Computed values

* LaBiMn4O12 (P-31m), temperature: 300, mass of: La, mass: 209.0: Boltzmann equation in r2SCAN+U, with La's mass set to 209 (remark: without scattering by spins) κ_lat,b(300 K) from r²SCAN+U BTE calculations with the mass of one atomic species changed 9.16 W/m-K, κ_L along c at 300 K (r2SCAN+U BTE, modified mass for one element) 4.49 W/m-K